Calculated properties

Nb<sub>5</sub>Si<sub>3</sub> in I4/mcm, No. 140, at a temperature of 600 K
functional: r²SCAN
remark: metallic, and in good metals electrons carry most of the heat; by r2SCAN, their part is 29 W/(m K) at 300 K; the lattice part leaves out scattering by electrons, so may be too high
lattice thermal conductivity (κ<sub>l</sub>) along [100]: 14 W/(m K)
κ<sub>L</sub> along b: 14 W/(m K)
lattice thermal conductivity along [001]: 13 W/(m K)

LaCrS3 in Pnma, at 600 K
functional: r²SCAN
phonon thermal conductivity: 2.5 W/(m K)
lattice thermal conductivity κ<sub>pure</sub> of isotopically pure material: 2.5 W/(m K)
lattice thermal conductivity at a grain size of 100 nm: 2.0 W/(m K)
lattice thermal diffusivity α<sub>L</sub>: 1.2 mm²/s
C<sub>V</sub>/V: 2.04 MJ/(m³ K)
heat-capacity-weighted anharmonic phonon linewidth as a percentage of frequency: 2.2

YScOSe2 in P4/nmm, at 600 K
functional: r²SCAN
lattice thermal conductivity (κ<sub>l</sub>) along [100]: 4.1 W/(m K)
κ<sub>L</sub> along b: 4.1 W/(m K)
lattice thermal conductivity along [001]: 1.0 W/(m K)

β-Na<sub>2</sub>S<sub>2</sub> in P6<sub>3</sub>/mmc, No. 194, at a temperature of 300 K
functional: r²SCAN
lattice thermal conductivity (κ<sub>l</sub>) along [100]: 2.2 W/(m K)
κ<sub>L</sub> along b: 2.2 W/(m K)
lattice thermal conductivity along [001]: 1.3 W/(m K)

FeVSe<sub>2</sub> in P-4m2, No. 115, at a temperature of 300 K
functional: r²SCAN+rVV10
remark: metallic, and in good metals electrons carry most of the heat; the lattice part leaves out scattering by electrons, so may be too high
phonon thermal conductivity: 9.7 W/(m K)
lattice thermal conductivity κ<sub>pure</sub> of isotopically pure material: 9.9 W/(m K)
lattice thermal conductivity at a grain size of 100 nm: 5.9 W/(m K)
lattice thermal diffusivity α<sub>L</sub>: 5.2 mm²/s
C<sub>V</sub>/V: 1.86 MJ/(m³ K)
heat-capacity-weighted anharmonic phonon linewidth as a percentage of frequency: 1.2

w-BN in P6<sub>3</sub>mc, No. 186, at a temperature of 300 K
functional: r²SCAN
lattice thermal conductivity (κ<sub>l</sub>) along [100]: 680 W/(m K)
κ<sub>L</sub> along b: 680 W/(m K)
lattice thermal conductivity along [001]: 620 W/(m K)
experiment: BN (hexagonal, P63/mmc): thermal conductivity = 585 W/(m K) (in the basal plane, bulk, boron-10 isotopically enriched), thermal conductivity = 1.7 W/(m K) (polycrystal, along c, 298 K, pyrolytic BN, textured)

Na<sub>3</sub>Mg<sub>2</sub>P<sub>5</sub>O<sub>16</sub> in P2/c, No. 13, at a temperature of 600 K
functional: r²SCAN
lattice thermal conductivity (κ<sub>l</sub>) along [100]: 1.2 W/(m K)
κ<sub>L</sub> along b: 1.2 W/(m K)
lattice thermal conductivity along [001]: 1.3 W/(m K)

orthorhombic perovskite NaNiF<sub>3</sub>, at a temperature of 300 K
functional: r²SCAN+U
phonon thermal conductivity: 3.6 W/(m K)
lattice thermal conductivity κ<sub>pure</sub> of isotopically pure material: 3.6 W/(m K)
lattice thermal conductivity at a grain size of 100 nm: 3.0 W/(m K)
lattice thermal diffusivity α<sub>L</sub>: 1.1 mm²/s
C<sub>V</sub>/V: 3.18 MJ/(m³ K)
heat-capacity-weighted anharmonic phonon linewidth as a percentage of frequency: 3.4

BaBe<sub>2</sub>(BO<sub>3</sub>)<sub>2</sub> in Fddd, No. 70, at a temperature of 300 K
functional: r²SCAN
lattice thermal conductivity (κ<sub>l</sub>) along [100]: 3.7 W/(m K)
κ<sub>L</sub> along b: 3.0 W/(m K)
lattice thermal conductivity along [001]: 6.2 W/(m K)

σ-Ni2P2O7 in P21/c, at 600 K
functional: r²SCAN+U
lattice thermal conductivity (κ<sub>l</sub>) along [100]: 2.1 W/(m K)
κ<sub>L</sub> along b: 2.2 W/(m K)
lattice thermal conductivity along [001]: 1.9 W/(m K)

BaGe6N8 in Imm2, at 300 K
functional: r²SCAN
phonon thermal conductivity: 10 W/(m K)
lattice thermal conductivity κ<sub>pure</sub> of isotopically pure material: 10 W/(m K)
lattice thermal conductivity at a grain size of 100 nm: 5.7 W/(m K)
lattice thermal diffusivity α<sub>L</sub>: 4.8 mm²/s
C<sub>V</sub>/V: 2.10 MJ/(m³ K)
heat-capacity-weighted anharmonic phonon linewidth as a percentage of frequency: 0.90

K<sub>3</sub>Y(BO<sub>3</sub>)<sub>2</sub> in Pnnm, No. 58, at a temperature of 300 K
functional: r²SCAN
κ<sub>L</sub> along b: 1.2 W/(m K)

Sc4GeTe4 in C2/m, at 300 K
functional: r²SCAN+rVV10
phonon thermal conductivity: 5.3 W/(m K)
lattice thermal conductivity κ<sub>pure</sub> of isotopically pure material: 5.4 W/(m K)
lattice thermal conductivity at a grain size of 100 nm: 3.1 W/(m K)
lattice thermal diffusivity α<sub>L</sub>: 3.5 mm²/s
C<sub>V</sub>/V: 1.49 MJ/(m³ K)
heat-capacity-weighted anharmonic phonon linewidth as a percentage of frequency: 1.0

ScSbO<sub>4</sub> in P2<sub>1</sub>/c, No. 14, at a temperature of 600 K
functional: r²SCAN
lattice thermal conductivity (κ<sub>l</sub>) along [100]: 9.3 W/(m K)
κ<sub>L</sub> along b: 9.2 W/(m K)
lattice thermal conductivity along [001]: 11 W/(m K)

UBa₂Li₂S₅ in C2/m, at 300 K
functional: r²SCAN
phonon thermal conductivity: 2.7 W/(m K)
lattice thermal conductivity κ<sub>pure</sub> of isotopically pure material: 2.7 W/(m K)
lattice thermal conductivity at a grain size of 100 nm: 1.8 W/(m K)
lattice thermal diffusivity α<sub>L</sub>: 1.7 mm²/s
C<sub>V</sub>/V: 1.54 MJ/(m³ K)
heat-capacity-weighted anharmonic phonon linewidth as a percentage of frequency: 2.2

La<sub>3</sub>CuGeSe<sub>7</sub> in P6<sub>3</sub>, No. 173, at a temperature of 300 K
functional: r²SCAN+rVV10
lattice thermal conductivity (κ<sub>l</sub>) along [100]: 1.6 W/(m K)
κ<sub>L</sub> along b: 1.6 W/(m K)
lattice thermal conductivity along [001]: 2.0 W/(m K)

Sr<sub>2</sub>SnS<sub>3</sub>F<sub>2</sub> in Pnma, No. 62, at a temperature of 600 K
functional: r²SCAN
lattice thermal conductivity (κ<sub>l</sub>) along [100]: 1.4 W/(m K)
κ<sub>L</sub> along b: 0.96 W/(m K)
lattice thermal conductivity along [001]: 1.0 W/(m K)

Nowotny–Juza LiZnP, at a temperature of 300 K
functional: r²SCAN
phonon thermal conductivity: 9.0 W/(m K)
lattice thermal conductivity κ<sub>pure</sub> of isotopically pure material: 9.2 W/(m K)
lattice thermal conductivity at a grain size of 100 nm: 4.1 W/(m K)
lattice thermal diffusivity α<sub>L</sub>: 3.9 mm²/s
C<sub>V</sub>/V: 2.32 MJ/(m³ K)
heat-capacity-weighted anharmonic phonon linewidth as a percentage of frequency: 2.9

LiCaBi in Pnma, No. 62, at a temperature of 300 K
functional: r²SCAN+rVV10
phonon thermal conductivity: 3.3 W/(m K)
lattice thermal conductivity κ<sub>pure</sub> of isotopically pure material: 3.4 W/(m K)
lattice thermal conductivity at a grain size of 100 nm: 2.1 W/(m K)
lattice thermal diffusivity α<sub>L</sub>: 2.2 mm²/s
C<sub>V</sub>/V: 1.50 MJ/(m³ K)
heat-capacity-weighted anharmonic phonon linewidth as a percentage of frequency: 1.5

Cs2Se in Pnma, at 300 K
functional: r²SCAN+rVV10
phonon thermal conductivity: 0.42 W/(m K)
lattice thermal conductivity κ<sub>pure</sub> of isotopically pure material: 0.42 W/(m K)
lattice thermal conductivity at a grain size of 100 nm: 0.38 W/(m K)
lattice thermal diffusivity α<sub>L</sub>: 0.43 mm²/s
C<sub>V</sub>/V: 0.96 MJ/(m³ K)
heat-capacity-weighted anharmonic phonon linewidth as a percentage of frequency: 6.9

wurtzite AlAs in P63mc, at 600 K
functional: r²SCAN
lattice thermal conductivity (κ<sub>l</sub>) along [100]: 34 W/(m K)
κ<sub>L</sub> along b: 34 W/(m K)
lattice thermal conductivity along [001]: 34 W/(m K)

YBiO<sub>4</sub> in C2/c, No. 15, at a temperature of 300 K
functional: r²SCAN
lattice thermal conductivity (κ<sub>l</sub>) along [100]: 4.9 W/(m K)
κ<sub>L</sub> along b: 3.2 W/(m K)
lattice thermal conductivity along [001]: 4.5 W/(m K)

BaSbF<sub>7</sub> in P-1, No. 2, at a temperature of 300 K
functional: r²SCAN
phonon thermal conductivity: 0.70 W/(m K)
lattice thermal conductivity κ<sub>pure</sub> of isotopically pure material: 0.70 W/(m K)
lattice thermal conductivity at a grain size of 100 nm: 0.67 W/(m K)
lattice thermal diffusivity α<sub>L</sub>: 0.30 mm²/s
C<sub>V</sub>/V: 2.33 MJ/(m³ K)
heat-capacity-weighted anharmonic phonon linewidth as a percentage of frequency: 5.6

defect chalcopyrite ZnAl<sub>2</sub>Se<sub>4</sub>, at a temperature of 600 K
functional: r²SCAN
phonon thermal conductivity: 4.4 W/(m K)
lattice thermal conductivity κ<sub>pure</sub> of isotopically pure material: 4.5 W/(m K)
lattice thermal conductivity at a grain size of 100 nm: 2.7 W/(m K)
lattice thermal diffusivity α<sub>L</sub>: 2.6 mm²/s
C<sub>V</sub>/V: 1.67 MJ/(m³ K)
heat-capacity-weighted anharmonic phonon linewidth as a percentage of frequency: 1.8